Simulation summary

Calculations on the complex formed by a C-for-O substitution and a Sr-for-Hf substitution (C(O)–Sr(Hf)) in monoclinic HfO2 with HSE06 (remark: C_O–Sr_Hf(+4) may not be converged; shallow levels aren't counted) yield a maximum stable defect charge q of 4 e.
Calculations on the complex formed by an O-site vacancy and H at an interstitial site (V(O)–H(i)) in zircon-type HfSiO4 with HSE06 (remark: shallow levels aren't counted) yield a maximum stable defect charge q of 3 e and a lowest stable charge state of -3 e.
Calculations on P on In's site next to Zn on In's site in zinc-blende InP (space group F-43m) with HSE06 (remark: shallow levels aren't counted) yield a maximum stable defect charge q of 1 e and a lowest stable charge state of -1 e.
Calculations on interstitial F next to interstitial H in InGaZnO4 (space group P2/m) (an ordered alloy) with HSE06 (remark: F_i–H_i(+2) is lower with its parts further apart; the host may rearrange around F_i–H_i(+2); shallow levels aren't counted) yield a maximum stable defect charge q of 2 e.
With HSE06, we obtain for the complex formed by a P-for-Ge substitution and a Ge-site vacancy (P(Ge)–V(Ge)) in α-quartz GeO2 (remark: the host may rearrange around P_Ge–v_Ge(+1); P_Ge–v_Ge can rearrange into a lower defect; shallow levels aren't counted) a maximum stable defect charge q of 1 e.
Calculations on Si on C's site next to interstitial H in C (space group Fd-3m) with HSE06 (remark: shallow levels aren't counted) yield a maximum stable defect charge q of 1 e and a lowest stable charge state of -1 e.
Calculations on the complex formed by a Si-for-Al substitution and a N self-interstitial (Si(Al)–N(i)) in AlN with HSE06 (remark: shallow levels aren't counted) yield a maximum stable defect charge q of 2 e.